Computed values

Within r²SCAN, SrRuPH [P4/nmm, no. 129] is found to have an energy of formation of -0.9 eV/atom.

Y$_{9}$Mg$_{4}$Ir [P6$_{3}$/mmc, no. 194] was studied in r²SCAN, where its states at the Fermi level equals 0.75 per eV per atom.

β-Li$_{3}$TiF$_{6}$ was studied in r2SCAN+U, where its elastic constant (C44) equals 39.6 GPa, its elastic constant (C55) equals 23.5 GPa, its elastic constant (C66) equals 26.2 GPa, its elastic constant (C15) equals -5.3 GPa, its elastic constant (C25) equals -0.1 GPa and its elastic constant (C35) equals -4.1 GPa.

Within r2SCAN+rVV10 shifted to the HSE06 gap, Ba$_{2}$AsN$_{2}$ [C2/m, no. 12] is found to have a computed onset above band gap of 0.07 eV, an onset of direct absorption at 10 per μm of 1.51 eV, a direct absorption at 589 nm of 41 per μm and an efficiency of an ideal solar cell 0.5 μm thick by direct absorption of 29.9 %.

Within GGA-PBEsol, InAlP$_{2}$ [P$\bar{4}$m2, no. 115] (at 2 GPa) is found to have a volume of 22 Å³/atom.

the As$_{4}$S$_{4}$ (20$\bar{1}$) surface [C2/c, no. 15] was studied in r2SCAN+rVV10, where its surface energy equals 0.2 J/m2.

Within HSE03, V$_{3}$Se [Pm$\bar{3}$n, no. 223] (on the lattice of Nb3Se) is found to have a computed band gap of 0.0 eV.

Within r2SCAN+rVV10 with HSE06 band edges, the point defect Cl$_\text{Se}$ in CsTeSe$_{3}$ [P2$_{1}$/c, no. 14] (site 4e at 0.35 0.01 0.71, in the growth that favours it most) (remark: further charges may be stable) is found to have a formation energy with Fermi level in mid gap of 0.84 eV.

Within r²SCAN, Sc4Rh2CuIn [R-3m] is found to have an interband ε2 (0.5 eV) of 87, an interband ε2 (0.75 eV) of 49, an interband ε2 (1 eV) of 22, an interband ε2 (1.25 eV) of 11, an interband ε2 (1.5 eV) of 7.9 and an interband ε2 (2 eV) of 6.4.

A (010)-oriented film of MgCd$_{4}$Se$_{5}$ (about 9 Å thick ({110} on the underlying cubic axes)) was studied in HSE, where its electron affinity equals 3.9 eV.

The point defect S$_\text{i}$ in Ca$_{5}$SeS$_{4}$ [C2/m, no. 12] was studied in HSE, where its transition level above valence band (+2/+1) equals 0.08 eV, its transition level below conduction band (+2/+1) equals 3.15 eV, its transition level above valence band (+1/0) equals 0.17 eV, its transition level below conduction band (+1/0) equals 3.06 eV, its transition level above valence band (0/-2) equals 3.12 eV and its transition level below conduction band (0/-2) equals 0.12 eV.

Within r2SCAN with HSE06 band edges, the point defect Cu$_\text{i}$ in Cu$_{3}$PS$_{4}$ [Pmn2$_{1}$, no. 31] (in the growth that favours it most) (remark: further charges may be stable) is found to have a formation energy with Fermi level in mid gap of 1.66 eV.